DFT results

Within r²SCAN+rVV10 shifted to the HSE06 gap, trigonal BiGeTe3 (P-31m) is found to have a refractive index at 589 nm (E ⊥ c) of 5.43 and a refractive index at 589 nm for light polarized along c of 4.40.
C22H19NOSe (P1) was studied in r²SCAN+rVV10 shifted to the HSE06 gap, where its index of refraction at 589 nm approximately perpendicular to the bc-plane equals 1.85, its refractive index for 589 nm light polarised at an angle of 50° to the b-axis equals 1.92 and its index of refraction at 589 nm for light polarized 37° from the c-axis equals 2.00.
tetragonal Zr2Pd2AlBi (I-42d) was studied in r²SCAN shifted to the HSE06 gap + spin-orbit coupling, where its refractive index at 589 nm (E ⊥ c) equals 5.14 and its refractive index at 589 nm for light polarized along c equals 5.47.
Within r²SCAN+rVV10 shifted to the HSE06 gap, monoclinic Ag3PuBr7 (Cm) is found to have an index of refraction at 589 nm for light polarized 4° from the c-axis of 1.96, a refractive index n along [010] at λ = 589 nm of 2.17 and an index of refraction at 589 nm approximately perpendicular to the bc-plane of 2.26.